PBE+U predicts that Ba₃CrMn₂O₉ (space group R3m, No. 160) has a conventional cell volume (hexagonal axes, 45 atoms) of 608.0 Å³ and a volume per atom of 13.51 Å³. HSE06 gives CsInP₂Zn (space group C2/m, No. 12) a cell volume V (20 atoms) of 573.0 Å³. r2SCAN gives Al₂Os₃Ti (space group P3̄m1, No. 164) a volume of the unit cell of 83.10 Å³ and a number of atoms in the cell of 6. r2SCAN+U gives CrVO4-type O₄PTi (space group Cmcm, No. 63) a volume of the conventional unit cell of 270.7 Å³, a number of formula units Z of 4 and a volume per atom of 11.28 Å³.